Calculated properties

According to hybrid DFT (HSE06), tetragonal Ga3AlP4 (110) (I-42m) (top layer GaAlP2, then Ga2P2, from the bulk band edges) has a CBM depth below vacuum of 3.56 eV.

According to DFT (PBEsol), tetragonal CuSiP2 (I-42d) has a lowest zone-center optical phonon frequency (negative if imaginary) of 97.18 cm-1.

At the PET-OMAD-S (machine-learned potential) level, ScSn2N3 (P-3m1) shows a lowest zone-center optical phonon frequency (negative if imaginary) of -474.8 cm-1.

According to DFT (r2SCAN), triclinic Rb2Li2GeO4 (P-1) (at 300 kelvin) has a frequency at which the normalised accumulated lattice thermal conductivity reaches 50% of 42 cm-1 and a frequency at which the normalised accumulated lattice thermal conductivity reaches 90% of 216 cm-1.

At the DFT (PBEsol) level, rhombohedral SrCa3Zn6Ga2 (R3m) shows an elastic modulus C33 of 96.21 GPa, an elastic modulus C44 of 34.09 GPa, a Poisson's ratio from the Hill-averaged bulk and shear moduli of 0.233, a longitudinal wave velocity of the polycrystalline aggregate of 4.356 km s⁻¹, a polycrystalline transverse sound velocity of 2.571 km s⁻¹ and a Debye temperature from elastic wave velocities of 313.5 K.

At the r2SCAN+rVV10 level, MnSiO3 (Pmma) (remark: not the ground state) shows a CBM effective mass of 0.55 mₑ.

At the DFT (r2SCAN) level, hexagonal Mg4Rh2SnSi (P-6m2) shows a L* of 78, a CIE a* of 0.00, a b* coordinate in CIELAB colour space of 9 and a C* of 9.

At the r2SCAN+D3(BJ) level, a neutral Au-on-La antisite (site 1 of 3) in La5Rh2Au (Fmmm) (32-atom cell, from the pure elements) shows an E_f of -1.55 eV.